Simulation summary

Q: What does GGA-PBE give for LiF (lithium fluoride)?
A: The E<sub>f</sub> is -2.95 eV atom⁻¹.
Measurements on it find a formation enthalpy of -616 kJ/mol (298 K).

Task: estimate the r²SCAN+rVV10 result for Gd<sub>4</sub>S<sub>4</sub>Se<sub>3</sub> (space group C2/m).
Answer: E<sub>f</sub> -2.10 eV atom⁻¹

Task: estimate the r²SCAN result for Ba2Ag(PO4)2 (space group C2/m).
Answer: E<sub>f</sub> -2.59 eV atom⁻¹

Q: What does r²SCAN+rVV10 with HSE06 band edges give for P63/mmc NiAs(10-11) on Cmc21 ZrGeTe4(010) (remark: this method failed a lab check: a barrier's change between two metals on one substrate)?
A: The Φ<sub>Bn</sub> is 0.51 eV.

Q: What does r²SCAN give for As<sub>2</sub>Cu<sub>2</sub>Sr (space group P4/nmm)?
A: The shear modulus is 38.6 GPa, the Young's modulus is 100 GPa, the Poisson coefficient is 0.30, the theoretical density is 6.51 g/cm3, the bulk modulus −V(∂P/∂V) is 82.6 GPa and the universal anisotropy is 0.35.

Q: What does HSE06 with r²SCAN's spin-orbit shift give for ZrSe2 on PtSTe (remark: unreliable, as it has next to no gap)?
A: The calculated band gap of PtSTe is 1.230 eV and the calculated band gap of ZrSe<sub>2</sub> is 1.075 eV.

Task: estimate the r²SCAN result for AuPt<sub>2</sub>Zn (space group P4/mmm).
Answer: incompressibility 201 GPa

Q: What does DFT-LDA give for AlCu<sub>2</sub>O<sub>4</sub>V (space group P-3m1)?
A: The DOS near E<sub>F</sub> (about ±0.2 eV) is 0.319 states/eV per atom, the degree of spin polarisation around E<sub>F</sub> is 22.15 % and the largest on-site spin moment is 1.265 μB.

Q: What does r²SCAN+rVV10 give for molybdenum(110)/rutile-type tin dioxide (100) (remark: the interface didn't stay intact; this method failed a lab check: a work of adhesion's change between two substrates)?
A: The ideal work of separation is 3.63 J m⁻², the adhesion energy W<sub>ad</sub> (capped at twice the metal's surface energy) is 3.63 J m⁻² and the wetting angle is 86 deg.

Task: estimate the r²SCAN+rVV10 result for C<sub>13</sub>H<sub>6</sub>F<sub>5</sub>N (space group P-1).
Answer: mean atoms-in-molecules (AIM) charge on C 0.32 e, mean atoms-in-molecules (AIM) charge on H 0.08 e, mean atoms-in-molecules (AIM) charge on N -1.28 e and mean atoms-in-molecules (AIM) charge on F -0.67 e

Task: estimate the r²SCAN+U+rVV10 result for CCl<sub>18</sub>NaW<sub>6</sub> (space group P1).
Answer: band gap pressure coefficient -31.5 meV/GPa, calculated band-gap deformation potential dE_g/d ln V 0.55 eV, calculated change in the smallest direct energy gap per unit volumetric strain 0.41 eV, normalized volume derivative of the magnetic moment, (V/M)(dM/dV) 0.36 and bulk modulus −V(∂P/∂V) 17.3 GPa

Q: What does r²SCAN give for Au<sub>5</sub>Ca<sub>4</sub>Mg (space group P4/mmm)?
A: The Fermi-level DOS including spin-orbit effects is 0.50 per eV per atom.